Computed values

AsSe₂ (P2₁, #4); r2SCAN+rVV10; mean electron effective mass: 0.46 electron masses
Na₂ScPSe₂S₂ (P2/m, #10); LDA; mean electron effective mass: 0.25 electron masses